DFT results

1. cubic Cs<sub>2</sub>KAmBr<sub>6</sub> in No. 225: r2SCAN+rVV10 electron density of states mass 3.3 m_e, effective density of conduction states at 300 K 1.5e+20 per cm³, distance to the next conduction band of its spin 3.34 eV, distance to the conduction bottom of the other spin 2.63 eV, hole mass 11 m_e, hole density of states mass 6.3 m_e
2. tetragonal ScAuAg in No. 107: BEEF-vdW volume 19.3 Å³/atom
3. tetragonal V<sub>4</sub>RuRh<sub>4</sub> in No. 139: r²SCAN elastic constant (C11) 257 GPa, elastic constant (C12) 243 GPa, elastic constant (C13) 188 GPa, elastic constant (C33) 317 GPa, elastic constant (C44) 152 GPa, elastic constant (C66) 60.5 GPa
4. double perovskite Cs<sub>2</sub>NaSmCl<sub>6</sub>, holes: r2SCAN + SOC Seebeck coefficient at 900 K (doping 1e+18 per cm³) 836 μV/K, Seebeck coefficient at 900 K (doping 1e+19 per cm³) 638 μV/K, Seebeck coefficient at 900 K (doping 1e+20 per cm³) 440 μV/K, Seebeck coefficient at 900 K (doping 1e+21 per cm³) 242 μV/K
5. orthorhombic ZnScAlS<sub>4</sub> in No. 74: r²SCAN mean Bader charge (Zn) 1.01 e, mean Bader charge (Sc) 1.88 e, mean Bader charge (Al) 2.36 e, mean Bader charge (S) -1.31 e
6. Sc2Ti2O7 in C2/m: r²SCAN density 3.43 g/cm³, cohesive energy 6.95 eV/atom
7. orthorhombic Cs<sub>2</sub>Te<sub>3</sub> in No. 36: HSE net moment 0.00 μB/atom
8. tetragonal BeB<sub>2</sub>CN<sub>4</sub> in No. 121: HSE energy above competing phases 72 meV/atom
9. tetragonal YbPS<sub>4</sub> in No. 142: r²SCAN electron density of states mass 10 m_e, effective density of conduction states at 300 K 8.1e+20 per cm³, distance to the next conduction band of its spin 0.00 eV, hole mass 5.3 m_e, hole density of states mass 4.5 m_e, effective density of valence states at 300 K 2.4e+20 per cm³
10. orthorhombic Ti<sub>3</sub>MoGa<sub>2</sub> in No. 65: r²SCAN bulk modulus 149 GPa
11. tetragonal ZrTa<sub>3</sub>Si<sub>4</sub>Te<sub>4</sub> in No. 107, +2.4% biaxial strain in the (001) plane: HSE06+D3(BJ) lowest optical phonon at the zone centre (negative if imaginary) 78.06 cm⁻¹
12. hexagonal RhIrZn<sub>4</sub>Ge<sub>2</sub> in No. 187: r²SCAN field gradient Vzz (Rh) -3.35 ×10²¹ V/m², field gradient's asymmetry (Rh) 0.00
13. tetragonal LaCoAs<sub>2</sub> in No. 129: r²SCAN quadrupole coupling size (Co) 27.9 MHz, highest NQR line (Co) 5.88 MHz
14. rhombohedral LuZnPO in No. 166, +2.4% uniaxial strain along [0001]: GGA-PBEsol volume 15.7 Å³/atom
15. tetragonal CsMnAs in No. 129, at 300 K: r2SCAN+rVV10 cubic forces at classical thermal displacements percent of harmonic 22, four phonon percent of heat carrying phonons scattering 10, tunnelling percent of conductivity 1
16. orthorhombic ErAlGe in No. 63: r2SCAN + SOC (remark: The undoped crystal's own electrons and holes change the coefficient by 10 μV/K or more up to 10²¹ per cm³ at 300 K, up to 10²¹ at 600 K and up to 10²¹ at 900 K, and the second set's often at heavier doping and lower temperature too. Those values hang on the overlap, and on giving electrons and holes the same relaxation time. r2SCAN can close a real gap) undoped Seebeck coefficient with scattering by density of states (300 K) -1 μV/K, undoped Seebeck coefficient with scattering by density of states (600 K) 0 μV/K, undoped Seebeck coefficient with scattering by density of states (900 K) 0 μV/K
17. rhombohedral Al<sub>5</sub>As<sub>2</sub>Sb<sub>3</sub> in No. 160, on the lattice of Ga5As2Sb3: r2SCAN-L theoretical band gap 0.72 eV
18. film of Ca<sub>2</sub>Sn(001) on ferroelectric orthorhombic HfO<sub>2</sub>(100): r2SCAN+rVV10 with HSE06 band edges valence offset (film less substrate) 5.17 eV, conduction offset (film less substrate) -0.491 eV
19. tetragonal Y<sub>2</sub>Co<sub>3</sub>NiAs<sub>4</sub> in No. 115: r²SCAN largest spin moment within a sphere 1.33 μB
20. hexagonal titanium monoarsenide (TiAs) in No. 187, -1% biaxial strain in the (0001) plane: HSE (remark: without LO-TO splitting) top optical phonon 262 cm-1
21. monoclinic SrGeSe<sub>3</sub> in No. 12: r2SCAN+rVV10 mean Bader charge (Sr) 1.56 e, mean Bader charge (Ge) 1.05 e, mean Bader charge (Se) -0.87 e
22. trigonal RhCu<sub>2</sub> in No. 164, (0001)-oriented surface, 18.8 Å film: BLYP density of states within about 0.2 eV of the Fermi level 0.872 states/eV per atom
23. monoclinic CoInSn<sub>3</sub> in No. 12: r²SCAN quadrupole coupling size (In) 247 MHz, highest NQR line (In) 40.2 MHz
24. hexagonal Y<sub>3</sub>Mg<sub>3</sub>Zn<sub>2</sub>Ga in No. 189: r²SCAN nearest neighbours (Mg–Ga) 2.81 Å, nearest neighbours (Mg–Zn) 2.86 Å, nearest neighbours (Y–Ga) 3.07 Å